## RbCuCl3 in Pbcn
r²SCAN+rVV10 results
convex hull distance ΔE_hull: 16 meV/atom
cohesive energy E_c: 3.22 eV atom⁻¹
crystal density: 3.44 g/cm3

## C20H28CuN10O8 in P-1
r²SCAN+rVV10 results
convex hull distance ΔE_hull: 336 meV/atom
cohesive energy E_c: 4.57 eV atom⁻¹
crystal density: 1.67 g/cm3

## SrAgFe2Cl8 in C2/m
r²SCAN+U+rVV10 results
convex hull distance ΔE_hull: 85 meV/atom
crystal density: 3.02 g/cm3

## KNa2FeH6 in P-1
r2SCAN results
convex hull distance ΔE_hull: 60 meV/atom
cohesive energy E_c: 2.33 eV atom⁻¹
crystal density: 2.05 g/cm3

## HgZrI4 in C2/c
r²SCAN+rVV10 results
convex hull distance ΔE_hull: 84 meV/atom
cohesive energy E_c: 2.89 eV atom⁻¹
crystal density: 5.15 g/cm3
formation energy E_f calculated with spin–orbit coupling (SOC): -0.772 eV atom⁻¹

## Mg2FeO2(BO3) in Pbam
r²SCAN+U results
convex hull distance ΔE_hull: 0.0 meV/atom
crystal density: 3.78 g/cm3
lab value: density 3.8 g/cm³ (ludwigite, specific gravity)

## CrVO4 in Pmn2_1
r²SCAN+U results
convex hull distance ΔE_hull: 44 meV/atom
crystal density: 4.65 g/cm3

## C13H18N8 in P-1
r²SCAN+rVV10 results
convex hull distance ΔE_hull: 164 meV/atom
cohesive energy E_c: 4.70 eV atom⁻¹
crystal density: 1.43 g/cm3